Computed values

Formula	Space group	Case	Method	Result	lab value
ordered Cd0.5Zn0.5S	P4/mmm	on the lattice of CdZnSe2	PET-OMAD-S (machine-learned potential)	elastic constant C44 34.82 GPa; Poisson's ratio (Hill average) 0.272; longitudinal speed of sound in a polycrystal 3.977 km/s; transverse speed of sound in a polycrystal 2.224 km/s; elastic Debye temperature 269.3 K	-
Hf3BN	R3m	-	MACE-MPA-0 (machine-learned potential)	elastic constant C44 48.43 GPa; Poisson's ratio (Hill average) 0.299; longitudinal speed of sound in a polycrystal 4.242 km/s; transverse speed of sound in a polycrystal 2.271 km/s; elastic Debye temperature 305.3 K	-
V8Co	I4/mmm	-	MEAM (force field)	elastic constant C44 52.29 GPa; Poisson's ratio (Hill average) 0.347; longitudinal speed of sound in a polycrystal 5.986 km/s; transverse speed of sound in a polycrystal 2.896 km/s; elastic Debye temperature 408.6 K	-
TiPdCuIn	F-43m	-	r2SCAN meta-GGA	elastic constant C44 79.03 GPa; Poisson's ratio (Hill average) 0.383	-
Lu3Ru2Al	P4/mmm	-	PET-OMAD-S (machine-learned potential)	elastic constant C44 55.02 GPa; Poisson's ratio (Hill average) 0.282; longitudinal speed of sound in a polycrystal 3.949 km/s; transverse speed of sound in a polycrystal 2.175 km/s; elastic Debye temperature 270.6 K	-
Ag5Cu3	P4/mmm	-	PET-MAD-S 1.6 (machine-learned potential)	elastic constant C44 53.97 GPa; Poisson's ratio (Hill average) 0.351; longitudinal speed of sound in a polycrystal 3.766 km/s; transverse speed of sound in a polycrystal 1.803 km/s; elastic Debye temperature 243.9 K	-
2H-SiC	P63mc	-	GFN1-xTB (tight binding)	elastic constant C44 107.4 GPa; Poisson's ratio (Hill average) 0.231; Vickers hardness (empirical estimate) 20.07 GPa; longitudinal speed of sound in a polycrystal 11.37 km/s; transverse speed of sound in a polycrystal 6.721 km/s; elastic Debye temperature 987.4 K	SiC (3C, F-43m): Debye temperature 1200 K; SiC (phase not stated): Poisson's ratio 0.16 (engineering ceramic), hardness 2500 kgf/mm², longitudinal speed of sound 11.94 km/s (ceramic, sintered, 3.16 g/cm3), transverse speed of sound 7.27 km/s
MgCd2Zn4Te7	R3m	-	PET-OMat-S+D3(BJ) (machine-learned potential)	elastic constant C44 14.09 GPa; Poisson's ratio (Hill average) 0.331; longitudinal speed of sound in a polycrystal 3.445 km/s; transverse speed of sound in a polycrystal 1.731 km/s; elastic Debye temperature 184.7 K	-